Calculated properties

Q: What does r2SCAN give for strontium closo-dodecaborate (SrB12H12) [P31c]?
A: The heat capacity at 50 K and constant volume is 35 J/(mol K), the heat capacity at 100 K and constant volume is 62 J/(mol K), the heat capacity at 200 K and constant volume is 125 J/(mol K), the heat capacity at 298 K and constant volume is 220 J/(mol K), the heat capacity at 600 K and constant volume is 408 J/(mol K) and the heat capacity at 1000 K and constant volume is 508 J/(mol K).

Task: estimate the PBEsol+DMFT result for TiGe [P-6m2].
Answer: Sommerfeld coefficient γ 18.124 mJ/(mol K²)

Task: estimate the r2SCAN+rVV10 result for SrCaZnSbAs [Cmc21].
Answer: heat capacity at 50 K and constant volume 48.5 J/(mol K), heat capacity at 100 K and constant volume 91.0 J/(mol K), heat capacity at 200 K and constant volume 114.5 J/(mol K), heat capacity at 298 K and constant volume 120.0 J/(mol K), heat capacity at 600 K and constant volume 123.5 J/(mol K) and heat capacity at 1000 K and constant volume 124.5 J/(mol K)

Q: What does r2SCAN give for La4GaSn3 [Pmm2]?
A: The E_hull is 33 meV atom⁻¹, the atomisation energy per atom is 4.42 eV atom⁻¹, the density of states at the Fermi energy is 0.50 per eV per atom, the bare electronic specific heat coefficient γ is 9.52 mJ/(mol K²), the mass per unit volume is 6.50 g/cm^3 and the formation energy with SOC is -0.876 eV atom⁻¹.

Task: estimate the PBEsol+DMFT result for Rh2ZnAl [Fm-3m] (-1% uniaxial strain along [001]).
Answer: Sommerfeld coefficient γ 2.828 mJ/(mol K²)

Task: estimate the r2SCAN result for La2RuIrB2N2 [P-4m2].
Answer: E_hull 8 meV atom⁻¹, atomisation energy per atom 6.54 eV atom⁻¹, density of states at the Fermi energy 0.30 per eV per atom, bare electronic specific heat coefficient γ 5.68 mJ/(mol K²), mass per unit volume 9.12 g/cm^3 and formation energy with SOC -1.131 eV atom⁻¹

Task: estimate the r2SCAN result for FeNp2N3 [Immm].
Answer: E_hull 32 meV atom⁻¹, atomisation energy per atom 5.88 eV atom⁻¹, density of states at the Fermi energy 0.60 per eV per atom, bare electronic specific heat coefficient γ 8.46 mJ/(mol K²), mass per unit volume 12.23 g/cm^3 and formation energy with SOC -1.251 eV atom⁻¹

Q: What does r2SCAN give for 15R-zinc monosulfide (ZnS)?
A: The phonon entropy at 50 K is 5.8 J/(mol K), the phonon entropy at 100 K is 18.2 J/(mol K), the phonon entropy at 200 K is 41.4 J/(mol K), the phonon entropy at 298 K is 58.4 J/(mol K), the phonon entropy at 600 K is 91.4 J/(mol K) and the phonon entropy at 1000 K is 116.4 J/(mol K).
Experimentally, ZnS (sphalerite, F-43m) has a standard entropy of 57.74 J/(mol K) (298 K).

Q: What does r2SCAN give for Zr2ScAl9 [P-3m1]?
A: The directionally averaged linear coefficient of thermal expansion (CTE) at 300 K is 10.92 ×10⁻⁶ K⁻¹, the mean Gruneisen parameter ⟨γ⟩ (300 K) is 1.585, the Cp at 300 K is 273.2 J/(mol K) and the 298.15 K entropy is 285.0 J/(mol K).

Q: What does r2SCAN give for Pd5Al in which iron replaces 1 of 20 palladium atoms?
A: The (V_compound − V_elements)/V_elements is -2.76 %, the formation enthalpy is -0.486 eV/atom and the energy relative to competing phases is -0.0027 eV/atom.

Q: What does r2SCAN+rVV10 give for PdInTe4 [C2/m]?
A: The E_hull is 76 meV atom⁻¹, the atomisation energy per atom is 3.13 eV atom⁻¹, the density of states at the Fermi energy is 0.46 per eV per atom, the bare electronic specific heat coefficient γ is 6.48 mJ/(mol K²), the mass per unit volume is 7.41 g/cm^3 and the formation energy with SOC is -0.279 eV atom⁻¹.

Q: What does r2SCAN give for Hf2AgGa3 [Cm]?
A: The E_hull is 95 meV atom⁻¹, the atomisation energy per atom is 4.39 eV atom⁻¹, the density of states at the Fermi energy is 0.35 per eV per atom, the bare electronic specific heat coefficient γ is 4.92 mJ/(mol K²), the mass per unit volume is 10.69 g/cm^3 and the formation energy with SOC is -0.372 eV atom⁻¹.

Q: What does r2SCAN+DMFT at 600 K with a fixed double counting, paramagnetic give for cobalt monosilicide [P21/c] (double counting: fixed, bands: r2scan, kelvin: 600)?
A: The DMFT gap in the paramagnetic phase is 0.0 eV, the correlation-induced mass enhancement calculated with DMFT is 1.26, the DMFT Sommerfeld coefficient per mole of formula units is 1.1 mJ/(mol K²), the maximum persistent local magnetic moment along one axis in the paramagnetic state (DMFT) is 0.06 Bohr magnetons and the largest DMFT instantaneous on-site magnetic moment (z component) is 1.28 Bohr magnetons.
Experiment gives CoSi (P213) a Sommerfeld coefficient of 1.3 mJ/(mol K²).

Q: What does r2SCAN give for BaAs2Sb [C2/m]?
A: The lowest optical phonon frequency at Γ (imaginary shown as negative) is 20.98 1/cm, the directionally averaged linear coefficient of thermal expansion (CTE) at 300 K is 15.00 ×10⁻⁶ K⁻¹, the mean Gruneisen parameter ⟨γ⟩ (300 K) is 1.201, the Cp at 300 K is 98.12 J/(mol K) and the 298.15 K entropy is 176.88 J/(mol K).

Task: estimate the PBEsol+DMFT result for Ta2CrCo3 [R-3m].
Answer: Sommerfeld coefficient γ 22.440 mJ/(mol K²)

Task: estimate the r2SCAN result for LaYGa2O6 [Pmc21].
Answer: heat capacity at 50 K and constant volume 27 J/(mol K), heat capacity at 100 K and constant volume 81 J/(mol K), heat capacity at 200 K and constant volume 160 J/(mol K), heat capacity at 298 K and constant volume 198 J/(mol K), heat capacity at 600 K and constant volume 234 J/(mol K) and heat capacity at 1000 K and constant volume 244 J/(mol K)